Within GAM, NbFeSe2 in P21/c is found to have a net spin moment of 0.52 μ_B/atom.
Within DFT-r2SCAN, rock-salt SrO in Fm-3m is found to have an O rms displacement ⟨u²⟩^(1/2) per Cartesian component at 0 K of 6.1 pm, an O rms displacement ⟨u²⟩^(1/2) per Cartesian component at 300 K of 8.7 pm, a Sr rms displacement ⟨u²⟩^(1/2) per Cartesian component at 0 K of 3.9 pm and a Sr rms displacement ⟨u²⟩^(1/2) per Cartesian component at 300 K of 7.7 pm.
Within DFT-HSE06, SrMgO4 in C2, #5 (+1% (100) biaxial strain) is found to have an a-axis lattice constant of 6.455 Å, a b of 3.856 Å, a lattice parameter c of 6.712 Å, a calculated density of 3.915 g/cm³, an average distance from each atom to its closest neighbor of 1.751 Å and a shortest bond length from O to its first coordination sphere of 1.477 Å.
A15 niobium-three-tin was studied in DFT-r2SCAN, where its calculated density equals 8.841 g/cm³, its average distance from each atom to its closest neighbor equals 2.731 Å, its a-axis lattice constant equals 5.305 Å and its avg. NN distance at the Nb site (14 neighbors) equals 3.083 Å. When it is measured, the density is 8.91 g/cm³ (x-ray lattice parameters) and a = 5.291 Å (beta-W type, constant across 50-90 at.% Nb samples).
Within r2SCAN+rVV10, amorphous In60Ge26Sn14 oxide (remark: a learned potential made the glass) is found to have a cv (harmonic, 100 K) of 0.171 J/g·K, a cv (harmonic, 150 K) of 0.249 J/g·K, a cv (harmonic, 200 K) of 0.310 J/g·K, a cv (harmonic, 250 K) of 0.355 J/g·K, a cv (harmonic, 300 K) of 0.389 J/g·K and a cv (harmonic, 400 K) of 0.432 J/g·K.
Within DFT-PBEsol, Cu3NCl2I in Pm, #6 (remark: without LO-TO splitting) is found to have a highest Γ-point phonon frequency of 720 1/cm.
InGa3AlSb5 in R3m, #160 (+1% (0001) biaxial strain) was studied in DFT-PBEsol, where its wavenumber of the lowest-lying optical phonon at the Brillouin zone centre (negative if imaginary) equals 29.15 1/cm.
Within r2SCAN+rVV10, Ti2IrTe6 in C2/m, #12 is found to have an average net Bader charge per Ti atom of 1.47 e, an average net Bader charge per Ir atom of -0.41 e and an average net Bader charge per Te atom of -0.42 e.
Within DFT-r2SCAN, Y6SnP2Se3 in C2/m, #12 is found to have a volume-normalised absorption cross-section of a small spherical particle in water over 400–700 nm of 15 μm²/μm³ and a volume-normalised absorption cross-section of a small spherical particle in water over 700–1350 nm of 14 μm²/μm³.
CaTiIr in P4/nmm, #129 was studied in DFT-r2SCAN, where its CIELAB lightness equals 68, its a* equals 12, its CIELAB yellow-blue coordinate b* equals 1 and its C* equals 12.
ZnPaMo2O8 in I-4 was studied in DFT-HSE06, where its calculated bandgap energy equals 1.38 eV.
Zn vacancy in Mg2Zn3SeS4 in I-4m2 (site 2a at 0 0 0) was studied in r2SCAN with HSE06 band edges (remark: further charges may be stable), where its (4+/2+) level relative to the valence band maximum equals 0.01 eV, its (4+/2+) level's depth below the conduction band minimum equals 3.52 eV, its (2+/0) level relative to the valence band maximum equals 0.78 eV, its (2+/0) level's depth below the conduction band minimum equals 2.75 eV, its (-/2-) level relative to the valence band maximum equals 1.57 eV and its (-/2-) level's depth below the conduction band minimum equals 1.96 eV.
Within r2SCAN with HSE06 band edges, Pr on Ca's site in Ca2Al2O5 in Ima2 (remark: 4f levels left out) is found to have a (-/2-) level relative to the valence band maximum of 5.20 eV and a (-/2-) level's depth below the conduction band minimum of 0.10 eV.
HgPb3Se3Te in R3m, #160 (at 8 GPa) was studied in DFT-r2SCAN, where its wavenumber of the lowest-lying optical phonon at the Brillouin zone centre (negative if imaginary) equals 26.02 1/cm.
Within r2SCAN+SOC, Nb5MoSn2 in P-4m2 is found to have a heat of formation of -0.21 eV atom⁻¹.
CaLa2C in P-3m1 was studied in DFT-r2SCAN, where its cohesive energy per atom equals 4.53 eV atom⁻¹ and its calculated density equals 4.30 g/cm³.